Calculated properties

Crystal  Space group  Method  Result
ordered YAgSe1.5S0.5  Cm  r²SCAN  shear modulus 29.1 GPa; Young's modulus 75.5 GPa; Poisson ratio 0.30; density 5.75 g/cm³; hydrostatic bulk modulus 61.6 GPa; universal anisotropy index 0.27
Ca2Ni6P5  I4/mmm  r²SCAN  shear modulus 78 GPa; Young's modulus 197 GPa
ZrTaTe4  P-3m1  r²SCAN+rVV10  shear modulus 22.6 GPa; Young's modulus 54.4 GPa; Poisson ratio 0.21; density 7.51 g/cm³; hydrostatic bulk modulus 28.7 GPa; universal anisotropy index 1.2
NiAs-type CrTe  P63/mmc  r²SCAN  shear modulus 20 GPa; Young's modulus 55 GPa